r²SCAN gives V₂Sr₃H₂O₅ (Immm, no. 71) (temp. 300 K) a frequency at which the normalised accumulated lattice thermal conductivity for 100 nm crystallites reaches 50% of 107 cm^-1 and a frequency at which the normalised accumulated lattice thermal conductivity for 100 nm crystallites reaches 90% of 397 cm^-1.
r²SCAN gives interstitial Si in ordered In₀.₅Ga₀.₅N (Pmc2₁, no. 26) (remark: with the framework broken) a binding energy for single-Si insertion of -4.93 eV.
r2SCAN+rVV10 gives PtSeS (P3m1) (at 300 K) a κL of 56 W/mK, an isotopically pure lattice thermal conductivity of 59 W/mK, a lattice thermal conductivity of a polycrystal with 100 nm grains of 22 W/mK, a lattice contribution to the thermal diffusivity of 29 mm²/s, an isochoric volumetric heat capacity of 1.91 MJ/(m³ K) and an anharmonic phonon linewidth as a percentage of phonon frequency (weighted by heat capacity) of 0.30.
r2SCAN+U gives VP4O12 (C2/m) an opposite-spin valence band edge below the VBM of 0.33 eV and an energy of the other spin channel's band edge above the conduction band minimum of 0.81 eV.